{"compound": "K2CoI3Br", "space_group": "No. 11", "method": "r2SCAN+U+rVV10", "TCW [K]": -11}
{"compound": "Ti2NiAu", "space_group": "No. 99", "method": "MACE-MPA-0 (machine-learned potential)", "remark": "without LO-TO splitting", "highest Γ-point phonon frequency [cm⁻¹]": 286}
{"compound": "Sr6Al7O16", "space_group": "No. 220", "method": "DFT-r2SCAN", "centroid of the phonon DOS [cm⁻¹]": 387, "Debye temp. (from avg. phonon frequency) [K]": 742, "largest gap in the vibrational density of states (VDOS) [cm⁻¹]": 185, "zero-point energy [meV atom⁻¹]": 71.9, "specific heat at constant volume at 298 K [J g⁻¹ K⁻¹]": 0.549}
{"compound": "La6MnGe2S14", "space_group": "P3", "method": "DFT-r2SCAN", "maximum sphere-projected spin moment [μ_B]": 4.33}
{"compound": "MnRh4Al3", "space_group": "No. 139", "method": "DFT-r2SCAN", "optical absorption per unit volume of a small spherical particle in water between 400 and 700 nm [μm²/μm³]": 15, "optical absorption per unit volume of a small spherical particle in water between 700 and 1350 nm [μm²/μm³]": 5.7}
{"compound": "Mg6PtIn", "space_group": "No. 166", "method": "DFT-r2SCAN", "Fermi-level DOS projected onto Pt 5d orbitals (per eV per Pt atom)": 0.13, "Fermi-level DOS projected onto In 5s orbitals (per eV per In atom)": 0.070, "Fermi-level DOS projected onto In 5p orbitals (per eV per In atom)": 0.39}
{"compound": "BaSrW2O8", "space_group": "No. 119", "method": "r2SCAN shifted to the HSE06 gap", "index of refraction at 589 nm for light polarized perpendicular to the c-axis": 1.79, "refractive index nc at 589 nm": 1.88}
{"compound": "Pd2Cu13", "space_group": "No. 2", "system": "-1.5% biaxial strain parallel to (001)", "method": "PET-OMat-S (machine-learned potential)", "strain energy [meV atom⁻¹]": 3.129, "mean in-plane normal stress in the tension-positive convention [GPa]": -2.790}
{"compound": "tetragonal InGaAs2(100) [zincblende (110)]/hexagonal BN(0001) heterojunction", "method": "r2SCAN+rVV10 with HSE06 band edges", "valence band step from BN to InGaAs2 [eV]": 1.88, "conduction band step from BN to InGaAs2 [eV]": -3.08}
{"compound": "HfZrAl3", "space_group": "Cc", "system": "2 + 2 superlattice", "method": "DFT-HSE06", "calculated Eg [eV]": 0.00}
{"compound": "AuSeO4", "space_group": "P-1", "system": "at 300 K", "method": "r2SCAN+rVV10", "cutoff frequency for 50% of the phonon heat transport in 100 nm grains [cm⁻¹]": 43}
{"compound": "Pd5AuBi2", "space_group": "No. 51", "method": "DFT-r2SCAN", "distance between the nearest palladium and gold atoms [angstrom]": 2.81, "distance between the nearest palladium and bismuth atoms [angstrom]": 2.85, "nearest-neighbour Pd–Pd distance [angstrom]": 2.85}
{"compound": "WCoB", "space_group": "Pnma", "method": "DFT-r2SCAN", "interband contribution to ε2 at 3 eV": 20, "interband contribution to ε2 at 5 eV": 12}
{"compound": "Ba2ScGeS5", "space_group": "No. 36", "method": "DFT-HSE06", "calculated Eg [eV]": 0.00}
{"compound": "MgP2", "space_group": "No. 64", "system": "negative charge carriers (e⁻)", "method": "HSE06 + SOC", "largest ratio of power factor to scattering time at 300 K [×10¹⁰ W/(m K² s)]": 6.7, "largest ratio of power factor to scattering time at 600 K [×10¹⁰ W/(m K² s)]": 25, "largest ratio of power factor to scattering time at 900 K [×10¹⁰ W/(m K² s)]": 52}
{"compound": "Mg2NiIn2", "space_group": "No. 72", "method": "DFT-r2SCAN", "⟨V_Bader⟩(Mg) [Å3]": 8.3, "⟨V_Bader⟩(Ni) [Å3]": 20.8, "⟨V_Bader⟩(In) [Å3]": 32.1}